With LDA, we obtain for RuCoNiAl3 (P-3m1) (P-3m1 order with 0% unlike pairs) (remark: doubtful: it includes the strain energy of another functional's geometry) a total energy with respect to the P3m1-ordered phase of 1.209 meV per atom.